Computed values

Mg3Hf5 (Pmm2) by r²SCAN => ωp 2.18 eV, RMS Fermi velocity 2.49 ×10⁵ m/s, ρλ 28.8 ×10⁻¹⁶ Ω m², minimum unscreened plasma frequency 1.18 eV, Drude plasma energy (maximum over directions) 3.38 eV, product of resistivity and electron mean free path along the most favourable axis 13.2 ×10⁻¹⁶ Ω m²
AgAu5Si (P4/mmm) by r²SCAN => ωp 7.36 eV, RMS Fermi velocity 10.8 ×10⁵ m/s, ρλ 10.3 ×10⁻¹⁶ Ω m², minimum unscreened plasma frequency 7.05 eV, Drude plasma energy (maximum over directions) 7.51 eV, product of resistivity and electron mean free path along the most favourable axis 9.68 ×10⁻¹⁶ Ω m²